First-principles data

amorphous Ge7Se68S25; r²SCAN with HSE06's shift (remark: a learned potential made the glass; this method failed a lab check: Tauc gap, between like materials); calculated E_Tauc: 1.678 eV
amorphous 44HfO2·30.2ZrO2·13.8Lu2O3·11.9Al2O3; r²SCAN with HSE06's shift (remark: a learned potential made the glass); calculated E_Tauc: 5.234 eV; optical constant n at 633 nm: 2.039